r2SCAN meta-GGA gives SnRh2LaGe [No. 129] a principal EFG component Vzz at the La site of 6.66 ×10²¹ V/m², an asymmetry parameter of the electric field gradient at La of 0.00, a magnitude of the La quadrupole coupling constant of 33.2 MHz, a La NQR frequency ν_NQR (highest line) of 7.11 MHz, a principal EFG component Vzz at the Sn site of -12.2 ×10²¹ V/m² and an asymmetry parameter of the electric field gradient at Sn of 0.00.
r2SCAN meta-GGA gives Zr3NiCuAuAl3 [P-6] a principal EFG component Vzz at the Al site of 0.92 ×10²¹ V/m², an asymmetry parameter of the electric field gradient at Al of 0.12, a magnitude of the Al quadrupole coupling constant of 3.28 MHz and an Al NQR frequency ν_NQR (highest line) of 0.981 MHz.
r2SCAN meta-GGA gives PtVTi2 [No. 40] a principal EFG component Vzz at the V site of 2.86 ×10²¹ V/m², an asymmetry parameter of the electric field gradient at V of 0.32, a magnitude of the V quadrupole coupling constant of 3.59 MHz and a V NQR frequency ν_NQR (highest line) of 0.762 MHz.
r²SCAN+U gives columbite cobalt(II) niobate a principal EFG component Vzz at the Co site of 9.26 ×10²¹ V/m², an asymmetry parameter of the electric field gradient at Co of 0.45, a magnitude of the Co quadrupole coupling constant of 94.1 MHz, a Co NQR frequency ν_NQR (highest line) of 19.7 MHz, a principal EFG component Vzz at the Nb site of 7.33 ×10²¹ V/m² and an asymmetry parameter of the electric field gradient at Nb of 0.28.
r²SCAN+U predicts that TaNpNaO6 [No. 163] has a principal EFG component Vzz at the Na site of 0.093 ×10²¹ V/m², an asymmetry parameter of the electric field gradient at Na of 0.00, a magnitude of the Na quadrupole coupling constant of 0.233 MHz, a Na NQR frequency ν_NQR (highest line) of 0.116 MHz, a principal EFG component Vzz at the Ta site of 12.2 ×10²¹ V/m² and an asymmetry parameter of the electric field gradient at Ta of 0.00.
r2SCAN meta-GGA predicts that Cu2TlS2 [No. 139] has a principal EFG component Vzz at the Tl site of 0.51 ×10²¹ V/m², an asymmetry parameter of the electric field gradient at Tl of 0.00, a principal EFG component Vzz at the Cu site of 2.56 ×10²¹ V/m², an asymmetry parameter of the electric field gradient at Cu of 0.00, a magnitude of the Cu quadrupole coupling constant of 13.6 MHz and a Cu NQR frequency ν_NQR (highest line) of 6.81 MHz.
r2SCAN meta-GGA gives orthorhombic dibarium silicate a principal EFG component Vzz at the Si site of 0.93 ×10²¹ V/m² and an asymmetry parameter of the electric field gradient at Si of 0.69.
r2SCAN meta-GGA predicts that Mg2TaAlB8 [P6/mmm] has a principal EFG component Vzz at the Mg site of 0.13 ×10²¹ V/m², an asymmetry parameter of the electric field gradient at Mg of 0.00, a magnitude of the Mg quadrupole coupling constant of 0.614 MHz, a Mg NQR frequency ν_NQR (highest line) of 0.184 MHz, a principal EFG component Vzz at the Ta site of 9.69 ×10²¹ V/m² and an asymmetry parameter of the electric field gradient at Ta of 0.00.
r²SCAN+rVV10 gives Sn5SrSe6 [No. 12] a principal EFG component Vzz at the Sr site of -0.26 ×10²¹ V/m², an asymmetry parameter of the electric field gradient at Sr of 0.16, a magnitude of the Sr quadrupole coupling constant of 1.95 MHz and a Sr NQR frequency ν_NQR (highest line) of 0.325 MHz.
r²SCAN+U gives usovite-type V2CuCaBa2F14 a principal EFG component Vzz at the V site of -8.37 ×10²¹ V/m², an asymmetry parameter of the electric field gradient at V of 0.32, a magnitude of the V quadrupole coupling constant of 10.5 MHz and a V NQR frequency ν_NQR (highest line) of 2.23 MHz.
r2SCAN meta-GGA predicts that CuKRbF6 [No. 149] has a principal EFG component Vzz at the Rb site of -1.69 ×10²¹ V/m², an asymmetry parameter of the electric field gradient at Rb of 0.52, a magnitude of the Rb quadrupole coupling constant of 5.46 MHz, a Rb NQR frequency ν_NQR (highest line) of 2.85 MHz, a principal EFG component Vzz at the K site of 3.44 ×10²¹ V/m² and an asymmetry parameter of the electric field gradient at K of 0.20.
r2SCAN meta-GGA predicts that Cr2Pd9Au [P4/mmm] has a principal EFG component Vzz at the Cr site of 0.76 ×10²¹ V/m², an asymmetry parameter of the electric field gradient at Cr of 0.00, a magnitude of the Cr quadrupole coupling constant of 2.74 MHz and a Cr NQR frequency ν_NQR (highest line) of 1.37 MHz.